When Ag2As2Se5 (C2/m) is calculated with r2SCAN+rVV10, the energy above hull is 96 meV/atom, the cohesive energy is 2.92 eV/atom, the states at Fermi level is 0.36 per eV per atom, the unenhanced Sommerfeld coefficient is 7.56 mJ/(mol K²) and the density is 5.52 g/cm³.
When TiTaCoRuAl4 (Pmm2) is calculated with PBEsol+DMFT, the electronic heat capacity coefficient γ is 13.464 mJ/(mol K²).
When Mg5CdO6 (C2/m) is calculated with r2SCAN, the isochoric heat capacity (50 K) is 14 J/(mol K), the isochoric heat capacity (100 K) is 70 J/(mol K), the isochoric heat capacity (200 K) is 179 J/(mol K), the isochoric heat capacity (298 K) is 232 J/(mol K), the isochoric heat capacity (600 K) is 280 J/(mol K) and the isochoric heat capacity (1000 K) is 292 J/(mol K).
We ran r2SCAN on the manganese thorium nitride MnTh3N6 (Cmc2_1) and found that its energy above hull is 59 meV/atom, its cohesive energy is 6.40 eV/atom, its states at Fermi level is 0.26 per eV per atom, its unenhanced Sommerfeld coefficient is 6.2 mJ/(mol K²), its density is 8.98 g/cm³ and its formation energy with spin-orbit coupling is -1.422 eV/atom.
We ran r2SCAN on MgPd2Pt4 (C2/m) and found that its energy above hull is 58 meV/atom, its cohesive energy is 4.99 eV/atom, its states at Fermi level is 1.10 per eV per atom, its unenhanced Sommerfeld coefficient is 18.20 mJ/(mol K²), its density is 15.88 g/cm³ and its formation energy with spin-orbit coupling is -0.317 eV/atom.
We ran a learned potential, quasi-harmonic to first order, at constant pressure, without any electrons' part, on a structure that the potential relaxed and DFT didn't on CuGa2AsS2 (I-4m2) and found that its heat capacity at constant pressure at 300 K by a learned potential is 136.8 J/(mol K).
We ran r2SCAN on the magnesium cobalt phosphide Mg2Co2P (P4/mbm) and found that its energy above hull is 208 meV/atom, its cohesive energy is 3.46 eV/atom, its states at Fermi level is 0.25 per eV per atom, its unenhanced Sommerfeld coefficient is 2.90 mJ/(mol K²) and its density is 4.71 g/cm³.
We ran r2SCAN+rVV10 on the barium copper antimonide Ba2CuSb3 (Fmmm) and found that its energy above hull is 60 meV/atom, its cohesive energy is 3.65 eV/atom, its states at Fermi level is 0.30 per eV per atom, its unenhanced Sommerfeld coefficient is 4.32 mJ/(mol K²), its density is 5.96 g/cm³ and its formation energy with spin-orbit coupling is -0.823 eV/atom.
When B19 MoPt is calculated with r2SCAN, the lowest optical phonon at the zone centre (negative if imaginary) is 95.51 cm⁻¹, the mean linear thermal expansion coefficient at 300 K is 6.749 10⁻⁶/K, the mean Grüneisen parameter at 300 K is 2.284, the heat capacity at constant pressure at 300 K is 48.78 J/(mol K) and the entropy at 298.15 K is 66.16 J/(mol K).
We ran r2SCAN on intermetallic AgGa6Al (P-1) and found that its energy above hull is 110 meV/atom, its cohesive energy is 2.84 eV/atom, its states at Fermi level is 0.32 per eV per atom, its unenhanced Sommerfeld coefficient is 6.00 mJ/(mol K²) and its density is 6.16 g/cm³.
When Ca2AuSi2 (C2/m) is calculated with r2SCAN, the energy above hull is 18 meV/atom, the cohesive energy is 4.07 eV/atom, the states at Fermi level is 0.32 per eV per atom, the unenhanced Sommerfeld coefficient is 3.80 mJ/(mol K²), the density is 4.96 g/cm³ and the formation energy with spin-orbit coupling is -0.701 eV/atom.
We ran r2SCAN on La5IrSn2 (Pbam) and found that its energy above hull is 0.0 meV/atom, its cohesive energy is 5.01 eV/atom, its states at Fermi level is 0.88 per eV per atom, its unenhanced Sommerfeld coefficient is 16.64 mJ/(mol K²), its density is 7.22 g/cm³ and its formation energy with spin-orbit coupling is -0.847 eV/atom.
When the niobium palladium arsenide Nb9PdAs7 (P-6) is calculated with r2SCAN, the energy above hull is 36 meV/atom, the cohesive energy is 5.51 eV/atom, the states at Fermi level is 0.43 per eV per atom, the unenhanced Sommerfeld coefficient is 17.2 mJ/(mol K²) and the density is 8.45 g/cm³.
We ran PBEsol+DMFT on NiAs-type TiS and found that its electronic heat capacity coefficient γ is 4.786 mJ/(mol K²).
We ran PBEsol+DMFT on the tantalum ruthenium germanide TaRu4Ge3 (I4/mmm) and found that its electronic heat capacity coefficient γ is 13.344 mJ/(mol K²).
When the titanium silicide Ti5Si3 (P6_3/mcm) is calculated with r2SCAN, the energy above hull is 0.0 meV/atom, the cohesive energy is 5.48 eV/atom, the states at Fermi level is 0.49 per eV per atom, the unenhanced Sommerfeld coefficient is 9.20 mJ/(mol K²) and the density is 4.38 g/cm³. When it is measured, the density is 4.32 g/cm³ (hexagonal, theoretical density).
When Co5NiSe8 (F-43m) (on the lattice of Co5NiS8) is calculated with PBEsol+DMFT, the electronic heat capacity coefficient γ is 11.73 mJ/(mol K²).
We ran r2SCAN+U on Sr3FeGe2O9 (P-3m1) and found that its energy above hull is 73 meV/atom, its states at Fermi level is 0.19 per eV per atom, its unenhanced Sommerfeld coefficient is 6.8 mJ/(mol K²) and its density is 5.99 g/cm³.
When AlSb (Pm-3n) is calculated with a learned potential, harmonic, at constant volume, without any electrons' part, on a structure that the potential relaxed and DFT didn't, the harmonic heat capacity at 298 K by a learned potential is 45.4 J/(mol K). In the lab, AlSb (F-43m) shows a heat capacity of 48.4 J/(mol K) (273 K).
When intermetallic Ti3Cu2Al (P4/mmm) is calculated with r2SCAN, the energy above hull is 59 meV/atom, the cohesive energy is 4.44 eV/atom, the states at Fermi level is 0.64 per eV per atom, the unenhanced Sommerfeld coefficient is 9.00 mJ/(mol K²) and the density is 5.54 g/cm³.
We ran r2SCAN on intermetallic Y3Fe2Ir4 (P-1) and found that its energy above hull is 5 meV/atom, its cohesive energy is 6.28 eV/atom, its states at Fermi level is 0.57 per eV per atom, its unenhanced Sommerfeld coefficient is 12.15 mJ/(mol K²), its density is 12.13 g/cm³ and its formation energy with spin-orbit coupling is -0.708 eV/atom.
We ran r2SCAN on intermetallic Ba5Ga6 (Cmmm) and found that its energy above hull is 34 meV/atom, its cohesive energy is 2.96 eV/atom, its states at Fermi level is 0.44 per eV per atom, its unenhanced Sommerfeld coefficient is 11.4 mJ/(mol K²) and its density is 4.92 g/cm³.
We ran r2SCAN on the yttrium rhodium oxide Y6RhO12 (R-3) and found that its vibrational entropy (50 K) is 19 J/(mol K), its vibrational entropy (100 K) is 87 J/(mol K), its vibrational entropy (200 K) is 245 J/(mol K), its vibrational entropy (298 K) is 382 J/(mol K), its vibrational entropy (600 K) is 673 J/(mol K) and its vibrational entropy (1000 K) is 906 J/(mol K).
When the (111) surface of Ni6Zn2C (Fm-3m) (12.5 Å film) is calculated with PBEsol+DMFT, the electronic heat capacity coefficient γ is 13.815 mJ/(mol K²).